Computed values

Compound; Symmetry; Functional; Result
Gd2 Pb1 Pd2; P4/mbm, No. 127; r²SCAN; "formation energy relative to the convex hull 0.0 meV atom⁻¹; cohesive energy of the solid 4.66 eV atom⁻¹; DOS at the Fermi level 0.50 per eV per atom; γ_bare 5.90 mJ/(mol K²); density 10.66 g/cm^3; spin-orbit-corrected formation energy per atom -0.850 eV atom⁻¹"
Ge4 La3 Pd2 Ru2; Immm, No. 71; r²SCAN; "formation energy relative to the convex hull 0.0 meV atom⁻¹; cohesive energy of the solid 5.27 eV atom⁻¹; DOS at the Fermi level 0.55 per eV per atom; γ_bare 14.2 mJ/(mol K²); density 8.05 g/cm^3"
In1 Pd5 Sr12; Immm, No. 71; r²SCAN; "formation energy relative to the convex hull 57 meV atom⁻¹; cohesive energy of the solid 2.88 eV atom⁻¹; DOS at the Fermi level 0.74 per eV per atom; γ_bare 31.1 mJ/(mol K²); density 4.48 g/cm^3"
Co6 Pd1 Y12; Im-3, No. 204; r²SCAN; "formation energy relative to the convex hull 62 meV atom⁻¹; cohesive energy of the solid 4.42 eV atom⁻¹; DOS at the Fermi level 0.80 per eV per atom; γ_bare 36.1 mJ/(mol K²); density 5.68 g/cm^3"
Bi2 Hf4 Mn1; I4/mcm, No. 140; r²SCAN; "formation energy relative to the convex hull 0.0 meV atom⁻¹; cohesive energy of the solid 5.06 eV atom⁻¹; DOS at the Fermi level 0.48 per eV per atom; γ_bare 7.91 mJ/(mol K²); density 12.24 g/cm^3; spin-orbit-corrected formation energy per atom -0.287 eV atom⁻¹"
Ag2 Ir1 O4; C2/m, No. 12; r²SCAN; "formation energy relative to the convex hull 2 meV atom⁻¹; cohesive energy of the solid 3.96 eV atom⁻¹; DOS at the Fermi level 0.44 per eV per atom; γ_bare 7.28 mJ/(mol K²); density 8.80 g/cm^3; spin-orbit-corrected formation energy per atom -0.517 eV atom⁻¹"
MgTi4Ru5; P4/mmm; r²SCAN; "formation energy relative to the convex hull 12 meV atom⁻¹; cohesive energy of the solid 5.87 eV atom⁻¹; DOS at the Fermi level 0.43 per eV per atom; γ_bare 10.1 mJ/(mol K²); density 8.23 g/cm^3"
ThCo2P2; P4/nmm; r²SCAN; "formation energy relative to the convex hull 0.0 meV atom⁻¹; cohesive energy of the solid 5.47 eV atom⁻¹; DOS at the Fermi level 0.29 per eV per atom; γ_bare 3.40 mJ/(mol K²); density 9.32 g/cm^3; spin-orbit-corrected formation energy per atom -1.038 eV atom⁻¹"
Br4 Ce1 La1; P2/m, No. 10; r²SCAN+rVV10; "formation energy relative to the convex hull 104 meV atom⁻¹; cohesive energy of the solid 4.34 eV atom⁻¹; DOS at the Fermi level 0.67 per eV per atom; γ_bare 9.48 mJ/(mol K²); density 5.03 g/cm^3"
Eu1 O4 Re1; Cmcm, No. 63; r²SCAN; "formation energy relative to the convex hull 0.0 meV atom⁻¹; cohesive energy of the solid 5.95 eV atom⁻¹; DOS at the Fermi level 0.82 per eV per atom; γ_bare 11.64 mJ/(mol K²); density 8.33 g/cm^3; spin-orbit-corrected formation energy per atom -2.431 eV atom⁻¹"
In4 Pt1 Rh1; P4/mmm, No. 123; r²SCAN; "formation energy relative to the convex hull 22 meV atom⁻¹; cohesive energy of the solid 3.95 eV atom⁻¹; DOS at the Fermi level 0.41 per eV per atom; γ_bare 5.82 mJ/(mol K²); density 9.76 g/cm^3; spin-orbit-corrected formation energy per atom -0.491 eV atom⁻¹"
Ir2 Sr1 Ta1 Ti1; I-4m2, No. 119; r²SCAN; "formation energy relative to the convex hull 20 meV atom⁻¹; cohesive energy of the solid 6.38 eV atom⁻¹; DOS at the Fermi level 0.69 per eV per atom; γ_bare 8.10 mJ/(mol K²); density 11.23 g/cm^3; spin-orbit-corrected formation energy per atom -0.644 eV atom⁻¹"